Simulation summary

## orthorhombic LaIn6Bi (Cmmm)
r2SCAN results
interband part of Im ε(ω) at a photon energy of 3 eV: 11
interband part of Im ε(ω) at a photon energy of 5 eV: 3.6

## monoclinic Na2Sn2O5 (C2/m)
r2SCAN results
E_form: -1.68 eV atom⁻¹

## brownmillerite barium indate, Zr replacing In
a hydrogen-like model (on r2SCAN's band mass) results
remark: a hydrogen-like estimate
donor ionisation energy EC − ED calculated with HSE06: 0.02 eV
HSE06 energy separation between the deepest defect level and the nearest band edge: 0.02 eV

## SiS2-type beryllium bromide, 600 K
r2SCAN+rVV10 results
phonon frequency at 50% of cumulative κ_lat (grain size 100 nm): 90 cm⁻¹
phonon frequency at 90% of cumulative κ_lat (grain size 100 nm): 451 cm⁻¹

## Ti5Rh2In4 (Pbam)
r2SCAN results
Rh-site Vzz: 8.14 ×10²¹ V/m²
EFG asymmetry parameter η at the Rh site: 0.49

## rhombohedral Cs2RbAu3Bi2 (R-3m)
HSE06 results
calculated bandgap energy: 1.52 eV

## orthorhombic NbRuIrPt (Pmmm)
r2SCAN results
average imaginary part of the interband relative permittivity (800–2500 nm): 30

## rhombohedral Na2TlInI6 (R3)
r2SCAN+rVV10 results
convex hull distance ΔE_hull: 53 meV/atom
energy of cohesion: 2.53 eV atom⁻¹
mass density: 4.80 g/cm^3
E_form (SOC): -0.911 eV atom⁻¹

## tetragonal Cd3BeTe4 (I-42m)
HSE06 results
calculated direct band gap: 2.07 eV
calculated band gap in the presence of spin-orbit coupling: 1.77 eV

## orthorhombic ErPtGe (Pnma)
r2SCAN results
average QTAIM charge of Er: 1.71 e
average QTAIM charge of Pt: -1.52 e
average QTAIM charge of Ge: -0.19 e

## hexagonal CaNi2Al (P6_3/mmc)
r2SCAN results
hyperbolic bandwidth: 0.16 eV
average imaginary part of the interband relative permittivity (800–2500 nm): 12

## rhombohedral Li3RhO3 (R-3)
r2SCAN results
E_form: -1.63 eV atom⁻¹

## tetragonal BePbGe2P4 (I-4)
HISS results
calculated bandgap energy: 0.00 eV

## tetragonal ordered Al2CSe0.5S0.5 (I-4)
r2SCAN results
vib. free energy (50 K): 71 meV/atom
vib. free energy (100 K): 70 meV/atom
vib. free energy (200 K): 63 meV/atom
vib. free energy (298 K): 48 meV/atom
vib. free energy (600 K): -31 meV/atom
vib. free energy (1000 K): -192 meV/atom

## hexagonal MnAuZn (P-62m)
r2SCAN results
interband part of Im ε(ω) at a photon energy of 3 eV: 8.3
interband part of Im ε(ω) at a photon energy of 5 eV: 6.3

## Er-124 (Ba2ErCu4O8), (010) surface plane, terminated by Ba over O and, on the other side, terminated by Cu over 2 O
r2SCAN results
averaged surface energy E_surf: 0.81 J/m2
azimuthally averaged mean surface stress (tensile > 0): 1.3 N/m

## orthorhombic Ag2ZrS3 (Cmc2_1)
the learned potential PET-MAD, at its own relaxed structure and not DFT's results
mean atomic volume of the MLFF-optimized structure: 21.55 Å3/atom
formation energy ΔEf with structures relaxed and evaluated by a machine-learned interatomic potential: -0.943 eV atom⁻¹
ML-potential decomposition energy (negative if stable, all structures relaxed with the same potential): 15 meV/atom

## orthorhombic RuSbAs (Pmn2_1)
r2SCAN results
elastic stiffness constant C44: 133 GPa
elastic stiffness constant C55: 64.3 GPa
elastic stiffness constant C66: 118 GPa

## cubic DyTl (Pm-3m)
r2SCAN results
average imaginary part of the interband relative permittivity (800–2500 nm): 36

## L10 iron platinum, uniaxial strain ε = +2% along [100]
r2SCAN results
remark: without LO-TO splitting
top zone-centre optical mode: 237 cm⁻¹

## Ag2AuZn4 (Cmmm)
r2SCAN results
4d-projected local density of states at the Fermi level per eV per silver atom: 0.039
5d-projected local density of states at the Fermi level per eV per gold atom: 0.046
3d-projected local density of states at the Fermi level per eV per zinc atom: 0.004

## tetragonal Pt3CuNiAl3 (I4mm), +2% (100) biaxial strain, out-of-plane dimension fixed
EAM (force field) results
ΔE vs. the undeformed cell: 11.24 meV/atom
half-trace of the in-plane stress tensor (compression negative): 5.731 GPa

## TiSnF6 (P2/c)
r2SCAN+rVV10 results
average QTAIM charge of Ti: 2.54 e
average QTAIM charge of Sn: 1.69 e
average QTAIM charge of F: -0.71 e

## PtNi3 (I4/mmm), (100) surface, 5.4 Å film
PBEsol+DMFT results
largest persistent d-electron local moment in the paramagnet: 0.829 μ_B
largest instantaneous d-shell moment m_inst: 1.071 μ_B
quasiparticle mass enhancement: 4.491